DFT results

Formula	Symmetry	Theory	Result
rhombohedral AgInTe2	R3m, no. 160	PET-OMAD-S (machine-learned potential)	cell volume V (hexagonal axes) 319.0 Å³; number of formula units Z 3
Tl2ZnSiTe4	I-42m	BEEF-vdW	cell volume V (16 atoms) 528.2 Å³
rhombohedral AlAsPSc	R3m, no. 160	r2SCAN	cell volume V (hexagonal axes, 24 atoms) 586.1 Å³; volume per atom 24.42 Å³
GaAl3O6	I41/amd	r2SCAN	cell volume V 744.8 Å³; number of atoms in the cell 80
Pd2Pt3Ag	P4/mmm	r2SCAN	cell volume V 92.70 Å³; number of formula units Z 1
monoclinic NbS5TeW2	Cm, no. 8	r²SCAN+D3(BJ)	cell volume V (18 atoms) 355.3 Å³; volume per atom 19.74 Å³
InGaNb2O8	P2	r2SCAN	cell volume V 136.7 Å³; number of atoms in the cell 12; volume per atom 11.39 Å³
Y4AsTe3	Cmmm	PBEsol	cell volume V (16 atoms) 434.2 Å³; volume per atom 27.14 Å³